Simulation summary

Within r2SCAN, harmonic, at constant volume, Si1 Y2 (No. 63) is found to have a harmonic heat capacity at 298 K by r2SCAN of 70.5 J/(mol K). As6 O25 Si5 (No. 148) was studied in r2SCAN, harmonic, at constant volume, where its harmonic heat capacity at 298 K by r2SCAN equals 576 J/(mol K). Experiment gives Ag2SiO3 (amorphous) a heat capacity of 30.36 cal/(mol K) (298 K). Ag2SiO3 (silver metasilicate) (No. 19) was studied in r2SCAN, harmonic, at constant volume, where its harmonic heat capacity at 298 K by r2SCAN equals 112.2 J/(mol K). Within r2SCAN, harmonic, at constant volume, N4 W1 Y2 (No. 62) is found to have a harmonic heat capacity at 298 K by r2SCAN of 130.9 J/(mol K). Within r2SCAN, harmonic, at constant volume, half-Heusler ZrRhSb is found to have a harmonic heat capacity at 298 K by r2SCAN of 70.8 J/(mol K). Within r2SCAN+rVV10, harmonic, at constant volume, B37N35 (Pm) is found to have a harmonic heat capacity at 298 K by r2SCAN of 706 J/(mol K). Within r2SCAN, harmonic, at constant volume, ZrSnO4 (Pca21) is found to have a harmonic heat capacity at 298 K by r2SCAN of 112.8 J/(mol K). Within r2SCAN, harmonic, at constant volume, O5 Sc4 (No. 87) is found to have a harmonic heat capacity at 298 K by r2SCAN of 177.3 J/(mol K).